Calculated properties

| Formula | Symmetry | Functional | Result |
|---|---|---|---|
| Co4Mn2SbSn | No. 166 | rVV10 | volume of the unit cell (hexagonal axes, 24 atoms) 329.4 Å³; volume per atom 13.72 Å³ |
| ZrN | R3m | DFT (r2SCAN) | unit-cell volume (hexagonal axes, 12 atoms) 147.4 Å³ |
| Ga4Ge | No. 166 | vdW-DF2 | conventional cell volume (hexagonal axes, 45 atoms) 1296 Å³ |
| MgYPt2Si2 | P-3m1 | MACE-MPA-0 (machine-learned potential) | volume of the unit cell (6 atoms) 104.8 Å³; volume per atom 17.47 Å³ |
| Cs4Mo2O9 | No. 1 | r²SCAN+U | cell volume V 1350 Å³; number of formula units Z 4 |
| C3GeHf3Sn | No. 38 | DFT (PBEsol) | unit-cell volume 290.2 Å³; number of formula units Z 2; volume per atom 18.14 Å³ |
| Zr2TiCo3Cu6 | Fmmm | DFT (PBEsol) | unit cell volume (48 atoms) 611.5 Å³; volume per atom 12.74 Å³ |
| GaZr4Sn3Te2Se2 | P-42m | DFT (r2SCAN) | conventional cell volume 541.7 Å³; number of formula units Z 2 |